Calculations on Au2CrO2 (P-3m1) (under biaxial strain of -1% in the (0001) plane) with PBEsol+DMFT yield a largest long-lived d-shell local moment in the paramagnetic state of 2.817 Bohr magnetons and a largest equal-time local magnetic moment of any d shell of 2.997 Bohr magnetons. Calculations on PdAuSb4 (P4/mmm) with PET-OMat-S (machine-learned potential) (remark: without LO-TO splitting) yield a highest-frequency Γ mode without LO–TO splitting of 136 1/cm. With r²SCAN, we obtain for La2PdAl2 (C2/m) a mean atoms-in-molecules (AIM) charge on La of 1.12 e, a mean atoms-in-molecules (AIM) charge on Pd of -2.03 e and a mean atoms-in-molecules (AIM) charge on Al of -0.11 e. Calculations on copper germanate (P2_1/c) with r2SCAN+U yield a calculated density of 5.98 g/cm^3 and an energy relative to the most stable decomposition products of 61 meV atom⁻¹. As measured, CuGeO3 (Pmma) has a density of 5.11 g/cm³. Calculations on K2La2PaSe6 (C2/m) with r2SCAN+rVV10 yield a magnetization of 0.031 T. Calculations on TiMoTeSeS2 (P-3m1) with rev-vdW-DF2 yield a calculated density of 5.49 g/cm^3, an energy relative to the most stable decomposition products of 55 meV atom⁻¹ and a Fermi-level density of states of 0.14 per eV per atom. With optPBE-vdW, we obtain for CaCoNiSn2 (I-4m2) a net spin moment of 0.20 μB per atom. With r²SCAN, we obtain for Co5Si9P (P-1) an energy relative to the most stable decomposition products of 15 meV atom⁻¹. Calculations on chalcopyrite BeGeN2 with r²SCAN yield a ΔEf of -0.74 eV atom⁻¹. Calculations on Ca5Au4Zn (P4/mmm) with r²SCAN yield an abs. cross section per particle volume (small sphere in water, 400–700 nm) of 41 μm²/μm³ and an abs. cross section per particle volume (small sphere in water, 700–1350 nm) of 4.0 μm²/μm³. Calculations on TlYTe2 (R-3m) with r2SCAN+rVV10 yield a conduction-band effective mass parallel to the ab plane of 0.42 m₀ and an electron effective mass along c of 5.4 m₀. With r2SCAN with HSE06 band edges, we obtain for interstitial O in wolframite-type MgWO4 (P2/c) (in the growth that favours it most) a defect formation energy at the valence band maximum (q = +2) of 0.97 eV, a defect formation energy at the valence band maximum (q = +1) of 1.82 eV, a defect formation energy at the valence band maximum (q = 0) of 3.29 eV, a defect formation energy at the valence band maximum (q = -1) of 7.00 eV and a defect formation energy at the valence band maximum (q = -2) of 10.09 eV. With r2SCAN+rVV10, we obtain for amorphous Si75Ca25 oxide (remark: a learned potential made the glass) a harmonic phonon specific heat at 100 K of 0.278 kJ/(kg K), a harmonic phonon specific heat at 150 K of 0.429 kJ/(kg K), a harmonic phonon specific heat at 200 K of 0.551 kJ/(kg K), a harmonic phonon specific heat at 250 K of 0.651 kJ/(kg K), a harmonic phonon specific heat at 300 K of 0.733 kJ/(kg K) and a harmonic phonon specific heat at 400 K of 0.855 kJ/(kg K). Calculations on nickel antimony sulfide (P2_1/c) with r²SCAN yield a mean atoms-in-molecules (AIM) charge on Ni of 0.21 e, a mean atoms-in-molecules (AIM) charge on Sb of 0.52 e and a mean atoms-in-molecules (AIM) charge on S of -0.73 e. Calculations on Hf2TaV3C4 (P-3m1) with optB88-vdW+SOC yield a computed band gap of 0.00 eV. With HSE, we obtain for the Si-Al pair (Si_Ge–Al_Ge) in rutile germanium dioxide an ε(0/1-) − Ev of 0.40 eV and an Ec − ε(0/1-) of 3.34 eV. With r²SCAN, we obtain for CrFe2Rh5 (Pbam) an unscreened plasma frequency of 4.27 eV, a √⟨v_F²⟩ of 3.24 ×10⁵ m/s, a figure of merit ρ0λ of 9.67 ×10⁻¹⁶ Ω m², a ħω_p,min of 4.02 eV, a maximum plasma frequency of 4.46 eV and a product of resistivity and electron mean free path along the most favourable axis of 9.33 ×10⁻¹⁶ Ω m². Calculations on the single-layer MoSSe (Se side down)/Ti(11-20) interface with r2SCAN+rVV10 with HSE06 band edges (remark: the sheet didn't stay whole; this method failed a lab check: a barrier's change between two contacts, against spectra) yield a φBn of 1.03 eV and a φBp of 0.917 eV. Calculations on C7H6AgF3N4O3S (P2_1) with r2SCAN+rVV10 yield an electron band mass of 2.20 m₀. With r²SCAN, we obtain for Sr3AuIn3Ge2 (P-62m) a Ge 4s electron count per atom (filled states) of 1.5, a barycentre of the filled part of the Ge 4s band referenced to the Fermi energy of -8.07 eV, a Ge 4p electron count per atom (filled states) of 3.5 and a barycentre of the filled part of the Ge 4p band referenced to the Fermi energy of -1.83 eV. Calculations on cubic TiC(100)/monoclinic MnPS3(001) with r2SCAN+rVV10 (remark: this method failed a lab check: work of separation) yield a work per unit area to separate the interface into two free surfaces of 0.46 J/m2. With r2SCAN + SOC, we obtain for electrons in ZnMo2O7 (P21) (remark: The electrons are so heavy that they may hop rather than move in bands, which the calculation assumes) a peak relaxation-time-normalized power factor at 300 K of 5.6 ×10¹⁰ W/(m K² s), a peak relaxation-time-normalized power factor at 600 K of 9.3 ×10¹⁰ W/(m K² s) and a peak relaxation-time-normalized power factor at 900 K of 10 ×10¹⁰ W/(m K² s). With r2SCAN+rVV10, we obtain for TlRe3S4Cl2 (P-1) a barycentre of the filled part of the S 3p band referenced to the valence band edge Ev of -3.17 eV, a Cl 3p electron count per atom (filled states) of 5.4 and a barycentre of the filled part of the Cl 3p band referenced to the valence band edge Ev of -2.61 eV. Calculations on Ho2Sb5 (P2_1/m) with r2SCAN+rVV10 yield a ΔEf of -0.77 eV atom⁻¹.